First-principles data

Crystal	Symmetry	Theory	Magnetic hardness parameter κ	Theoretical (BH)_max [kJ/m³]	Magnetic polarization J (spin only) [T]
Ni3Pd4Cu	C2/m	r2SCAN with spin–orbit coupling	1.44	37	0.43